compound & space group & theory & unit cell volume (6 atoms) [Å³] \\
\hline
TiNbAl & P63/mmc & PET-MAD-S 1.6 (machine-learned potential) & 100.7 \\